formula & symmetry & case & theory & remark & result \\
\hline
hexagonal CdS(10-10)/wurtzite-stannite Cu2HgSiSe4(010) junction & - & - & r²SCAN+rVV10 & - & work of separation 0.820 J/m²; shortest distance across 2.25 Å; interface dipole 0.511 eV \\
TiRhPtZn & #119 & - & r2SCAN & - & unscreened plasma energy of free electrons 4.90 eV; least unscreened plasma energy over polarisations 2.54 eV; lowest plasmon 13.05 eV; sunlight absorbed by an opaque piece 42 %; daylight through a 10 nm film 17 %; width of hyperbolic range 0.39 eV \\
YMgZnAl & #216 & at p = 1.5 GPa & r2SCAN & - & volume 19.9 Å³ per atom \\
BiInS2 & P21/m & - & Boltzmann equation in r²SCAN & without scattering by electrons & ratio of the best direction's lattice thermal conductivity to the worst's at 300 K by the Boltzmann equation in r2SCAN 1.58; lattice thermal conductivity in its worst direction at 300 K by the Boltzmann equation in r2SCAN 1.60 W/(m K); mean lattice thermal conductivity at 300 K by the Boltzmann equation in r2SCAN 1.95 W/(m K) \\
LaPS & #62 & for T = 300 K & r2SCAN & metallic, and in good metals electrons carry most of the heat; the lattice part leaves out scattering by electrons, so may be too high & lattice thermal conductivity within one 100 nm grain (a) 2.0 W/(m K); lattice thermal conductivity within one 100 nm grain (b) 7.2 W/(m K); lattice thermal conductivity within one 100 nm grain (c) 4.8 W/(m K) \\
Ba6IrPt2 & #148 & - & r2SCAN & - & interband ε2 (3 eV) 7.7; interband ε2 (5 eV) 3.1 \\
AgBiOTe & #129 & - & r2SCAN & - & lowest optical phonon at the zone centre (negative if imaginary) 10.86 cm⁻¹ \\
α-Li3N(10-10)/trigonal BaMg2P2(0001) junction & - & - & r²SCAN+rVV10 & - & work of separation 1.36 J/m²; shortest distance across 2.08 Å; interface dipole -1.35 eV \\